Computed values

r²SCAN run on TiMo2P in I-42m finished: cell volume V = 469.8 Å³, number of formula units Z = 8
HSE run on Li2AlGaSe4 in I-4 finished: cell volume V = 372.8 Å³, number of formula units Z = 2, volume per atom = 23.30 Å³
r²SCAN run on RbTcN2 in Fd-3m finished: cell volume V (32 atoms) = 619.5 Å³, volume per atom = 19.36 Å³
r²SCAN run on Hf2NbMn8Al in P3m1 finished: cell volume V = 179.2 Å³, number of formula units Z = 1
r2SCAN+rVV10 run on Mn3Sn in Pm-3n (remark: not the ground state) finished: cell volume V (8 atoms) = 133.0 Å³
PET-OMat-S+D3(BJ) (machine-learned potential) run on HfZrSe4 in P2/m finished: cell volume V = 145.9 Å³, number of formula units Z = 1
MACE-MPA-0 (machine-learned potential) run on V6Mo3AlZn2 in Immm finished: cell volume V (24 atoms) = 334.8 Å³, volume per atom = 13.95 Å³
r²SCAN run on CaGaAlSe2S2 in P21 finished: cell volume V = 343.1 Å³, number of atoms in the cell = 14, volume per atom = 24.51 Å³
GGA-PBE run on Ag in Im-3m finished: cell volume V (2 atoms) = 36.03 Å³
r²SCAN run on Sc2Hf8Sn2N9 in R-3m finished: cell volume V (hexagonal axes) = 829.7 Å³, number of formula units Z = 3
GGA-PBEsol run on Sn7Ge3PbSi in P3m1 finished: cell volume V (Z = 1) = 370.7 Å³
r²SCAN run on CuIn2 in P4/mmm finished: cell volume V (3 atoms) = 63.29 Å³
r²SCAN run on Re3B in Pnma finished: cell volume V (16 atoms) = 198.4 Å³, volume per atom = 12.40 Å³
r²SCAN run on ScCo2Ag in P4/mmm finished: cell volume V (4 atoms) = 58.62 Å³
r²SCAN run on Ni10Au2In3Bi in Pmmm finished: cell volume V (Z = 1) = 222.0 Å³, volume per atom = 13.88 Å³
GGA-PBE run on disodium dithionate in P21/c finished: cell volume V (20 atoms) = 275.2 Å³, volume per atom = 13.76 Å³